DFT results

* PdCuAg4 [#12]: r²SCAN unscreened plasma frequency 7.75 eV, √⟨v_F²⟩ 11.5 ×10⁵ m/s, ρλ 9.56 ×10⁻¹⁶ Ω m², smallest principal plasma frequency 7.65 eV, ωp,max 7.85 eV, resistivity × MFP along the best axis 9.28 ×10⁻¹⁶ Ω m²
* TiRhIrGa [#216]: r²SCAN unscreened plasma frequency 3.06 eV, √⟨v_F²⟩ 3.46 ×10⁵ m/s, ρλ 18.8 ×10⁻¹⁶ Ω m², spin polarisation of the current 61 %